Boltzmann equation in the hybrid HSE06, with H's mass set to 16 gives wülfingite (zinc(II) hydroxide) (temperature: 300, mass of: H, mass: 16.0) a mean lattice thermal conductivity at 300 K by the Boltzmann equation in HSE06, with one element's mass changed of 4.08 W/(m K), a lattice thermal conductivity in its best direction at 300 K by the Boltzmann equation in HSE06, with one element's mass changed of 4.54 W/(m K), a lattice thermal conductivity in its worst direction at 300 K by the Boltzmann equation in HSE06, with one element's mass changed of 3.77 W/(m K), a ratio of the best direction's lattice thermal conductivity to the worst's at 300 K by the Boltzmann equation in HSE06, with one element's mass changed of 1.21, a mean lattice thermal conductivity with one isotope of each element at 300 K by the Boltzmann equation in HSE06, with one element's mass changed of 4.12 W/(m K) and a mean width of the phonons, as a share of their frequency, at 300 K by the Boltzmann equation in HSE06, with one element's mass changed of 3.13 %.